DFT results

Formula  Space group  System  Theory  Remark  Result  measured
Cs3Ag2VCl9  P-3m1  -  r2SCAN+U+rVV10  -  E_f -1.6 eV per atom  -
Fe4 Hf1 Zr1  F4̄3m  -  PBEsol+SOC  -  magnetic moment 1.1 μ_B/atom  -
Cd(XeF2)(BF4)2  P21/c  -  r2SCAN+rVV10  -  F 2p electron count per atom (filled states) 5.6; mean energy of the filled fluorine 2p states measured from the valence band edge -3.09 eV  -
WS₂/PtSeTe heterobilayer  -  -  r2SCAN+rVV10 with HSE06 band edges  -  conduction band offset (WS₂ relative to PtSeTe) -0.0415 eV  -
LaNi2B  P6222  -  DFT-r2SCAN  -  DOS at the Fermi level 0.50 per eV per atom  -
CsRb2YF6  C2/m  -  DFT-r2SCAN  -  hole effective mass along a direction 16° from [101] 5.9 m0; hole effective mass along [010] 18 m0; hole effective mass along a direction 16° from [101̄] 24 m0  -
C1 N4 Sr4  Pnma  -  DFT-r2SCAN  -  strongest infrared line wavenumber 2026 cm^-1; integrated intensity of the strongest infrared absorption band 2176 km/mol; total IR intensity 8175 km/mol; maximum polar-mode LO frequency ωLO 2059 cm^-1  -
Ag1 Gd1 Ra1 Se3  Cmcm  -  r2SCAN+rVV10  -  average spin moment per Gd atom including induced moments 7 μB  -
Cu2 Ga2 La1  P4/nmm  -  DFT-r2SCAN  -  CIELAB lightness 78; a* 3; yellowness (b*) 5; chroma C* 6  -
Bi1 Br1 O2 Sr1  Cmcm  antisite Br on the O sublattice (BrO)  r2SCAN with HSE06 band edges  further charges may be stable  unpaired-spin count for q = +1 0.00; unpaired-spin count for q = 0 1; unpaired-spin count for q = -1 0.00  -
Ga3 Ge1 Pt1 Rh1 Sc3  P6̄  -  DFT-r2SCAN  -  R at λ = 450 nm 49 %; R at λ = 550 nm 52 %; R at λ = 633 nm 53 %; R at λ = 650 nm 53 %  -
Fr2NaCeF6  Fm-3m  -  r2SCAN+U  -  E_f -3.5 eV per atom  -
Ir2 Ni5 V2  P1̄  -  DFT-r2SCAN  -  mean Bader effective charge QB of V 1.19 e; mean Bader effective charge QB of Ni -0.14 e; mean Bader effective charge QB of Ir -0.84 e  -
In2SnBi2  C2/m  no spin  r2SCAN+rVV10  -  calculated energy band gap 0.0 eV  -
As3 Cs1 Cu2 Mg2  Pmmm  -  SevenNet-l3i5 (machine-learned potential)  -  mean atomic volume 24 Å^3/atom  -
Ga1 Ho3 O6  Cmc2₁  -  DFT-r2SCAN  -  Kurtz–Perry effective second-harmonic generation coefficient dKP 0.95 pm/V; maximum SHG coefficient d for parallel pump and harmonic polarizations 1.68 pm/V; Miller's rule coefficient Δ 0.040 pm/V  -
Ca1 Cd2 Cu1(131) surface  Cmcm  -  DFT-r2SCAN  -  γ_surf 0.9 J/m2  -
Br6 Hg1 Pb1 Tl2  R3  -  r2SCAN+rVV10  -  Hg 5d electron count per atom (filled states) 10; mean energy of the filled mercury 5d states measured from the valence band edge -6.00 eV; Br 4p electron count per atom (filled states) 5.4; mean energy of the filled bromine 4p states measured from the valence band edge -1.79 eV  -
Ag1 S6 Ti3  R3̄  -  DFT-r2SCAN  -  mean atomic volume 20 Å^3/atom  -
Ti2Mn3Fe  R-3m  -  DFT-r2SCAN  -  crystal density 6.61 g/cc; E_coh 4.06 eV per atom; density of states at the Fermi energy 0.462 per eV per atom  -
Pt3 Zr2  Cmcm  -  DFT-r2SCAN  -  ⟨V_Bader⟩(Zr) 12.6 Å^3; ⟨V_Bader⟩(Pt) 21.6 Å^3  -
Cd1 In1 Li1 O3  P2₁/m  -  DFT-r2SCAN  -  hole effective mass along [010] 0.75 m0; hole effective mass along a direction 15° from [101] 3.2 m0; effective hole mass mh parallel to [101̄] 29 m0  -
pure-silica chabazite (SiO₂)  -  (0001)-oriented surface  r2SCAN+rVV10  -  γ_surf 0.7 J/m2  SiO2 (phase not stated): mean surface energy 0.287 J/m²
F4 O1 W1  I4  O-site Cl (ClO), at the chemical potential limit most favorable to the defect  r2SCAN+rVV10 with HSE06 band edges  further charges may be stable  formation energy at the VBM for charge state +1 -2.83 eV  -